NpBr3 [P63/m], +0.8% biaxial strain in the (0001) plane | HSE03 | largest on-site spin moment: 3.970 μB | ΔE vs. the undeformed cell: 0.266 meV per atom | ⟨σ∥⟩ (tension positive): 0.226 GPa